Simulation summary

According to r²SCAN, orthorhombic As7Ga8Sb (Pmm2) has a volume of the unit cell of 375.8 Å³ and a number of formula units Z of 1.